Calculated properties

Within r2SCAN, Si3GeSn2 [P3m1] is found to have a unit cell volume (Z = 2) of 300.3 Å³. Within GFN1-xTB (tight binding), ordered InP0.4As0.6 [R3m] is found to have a unit cell volume (hexagonal axes) of 822.4 Å³ and a number of atoms in the cell of 30. Within r²SCAN+rVV10, Na2TaNbTe4 [Pmmn] is found to have a unit cell volume (16 atoms) of 398.9 Å³. BaPb4Te4S [Immm] was studied in HSE06, where its unit cell volume (20 atoms) equals 687.9 Å³. Cs3LaSc2S6 [Cm] was studied in r2SCAN, where its unit cell volume (24 atoms) equals 677.9 Å³. SrMn2As2 [P-3m1] was studied in r2SCAN, where its unit cell volume equals 116.2 Å³, its number of formula units Z equals 1 and its volume per atom equals 23.23 Å³. Mn2NiMgAl4 [Pmmm] was studied in PBE, where its unit cell volume (8 atoms) equals 112.6 Å³. Within PBEsol, Nb2Mo2C3 [C2/m] is found to have a unit cell volume of 165.8 Å³ and a number of formula units Z of 2. Within PBEsol, TlInZr2O6 [Amm2] is found to have a unit cell volume (Z = 2) of 287.5 Å³ and a volume per atom of 14.37 Å³. Within PBEsol, Ge2ZrSnO6 [Fm-3m] is found to have a unit cell volume of 530.8 Å³ and a number of formula units Z of 4. PdSiSe [P213] was studied in r²SCAN+rVV10, where its unit cell volume (12 atoms) equals 211.8 Å³. Within r²SCAN+rVV10, Bi3AsTe3 [P21/m] is found to have a unit cell volume (14 atoms) of 467.9 Å³ and a volume per atom of 33.42 Å³. Sn2CdBr6 [P-31m] was studied in LDA, where its unit cell volume (9 atoms) equals 262.7 Å³ and its volume per atom equals 29.19 Å³. YPd2Al3 [P6/mmm] was studied in MACE-MPA-0 (machine-learned potential), where its unit cell volume equals 106.7 Å³, its number of atoms in the cell equals 6 and its volume per atom equals 17.78 Å³. RbTl3Ga4Se4Te4 [C222] was studied in PBEsol, where its unit cell volume equals 901.6 Å³ and its number of atoms in the cell equals 32. TaMoS2Te2 [P3m1] was studied in rev-vdW-DF2, where its unit cell volume (Z = 1) equals 133.9 Å³.